- rhombohedral CaLa2SnO6 [R3, #146]: HSE06 calculated band gap 5.54 eV
- tetragonal TlGaSi2O6 [I4_1/a, #88], temperature: 300: Boltzmann equation in r²SCAN average phonon broadening relative to mode frequency at 300 K from the BTE with the r2SCAN functional 11.36 %
- Al2GaB3N6 [P31m], (10-10) surface, 12.8 Å film: r2SCAN valence band maximum below the vacuum level 5.13 eV
- Cu2NiIn [R3m], no spin: r2SCAN V/N 13.6 Å³ per atom
- Sr0.7Zr0.3O1.3–4H-SiC interface: r²SCAN with hybrid band edges (remark: a learned potential made the glass) valence-band offset ΔE_v (barrier for holes) 2.19 eV
- tetragonal YRu2Si2 [I4/mmm, #139], neutral V(Ru), Ru-rich: r2SCAN unrelaxed formation energy E_f 2.74 eV, change in total magnetic moment 0.0 μ_B
- rhombohedral TiTa4 [R-3m, #166]: HSE06 lowest zone-center optical phonon frequency (negative if imaginary) 68.51 cm-1
- hexagonal BaFe3Ge2 [P6_3/mmc, #194]: r2SCAN interband ε_2 at 3 eV 9.0, interband ε_2 at 5 eV 6.7
- triclinic CuHgPCl [P-1, #2]: r²SCAN+rVV10 total magnetic moment per atom 0.00 μB/atom
- Sr3GeO [Pnma]: DD-r²SCANH with spin-orbit coupling excess of the smallest direct bandgap over the fundamental bandgap at the DD-r2SCANH level 0.00 eV
- alpha-V2O5 [Pmmn], interstitial V, in the growth that favours it most: r²SCAN+rVV10 with HSE06 band edges (remark: further charges may be stable) formation energy (E_F = E_g/2) -0.42 eV
- orthorhombic NaFe3O5 [Pnnm, #58]: r²SCAN+U density-of-states mass of conduction electrons 14 m0, effective density of states in the conduction band at 300 K 1.3e+21 cm^-3, CB1–CB2 separation within the CBM spin channel 0.00 eV, effective mass of a hole (m*_h) 1.3 m0, hole density-of-states effective mass 2.2 m0, effective density of states in the valence band at 300 K 8.1e+19 cm^-3
- tetragonal BaCaZn(001) [P4/nmm, #129]: RPBE adsorption energy of intact N2 (RPBE) -0.40 eV
- EuAl2Se4 [Cccm]: r²SCAN+rVV10 and HSE06 highest polar longitudinal optical phonon frequency 413 cm-1
- OsSbSe [P21/c]: GW (G0W0 from r²SCAN) calculated E_g (direct) 1.57 eV, quasiparticle residue at the top of the valence band 0.75, spectral weight of the quasiparticle peak at the CBM 0.76, calculated band gap with SOC 1.34 eV, calculated lowest direct bandgap including spin-orbit interaction 1.51 eV
- cubic VIrCoGa [F-43m, #216], Pt(Co), 1 in 8: PBEsol energy of substitution 0.26 eV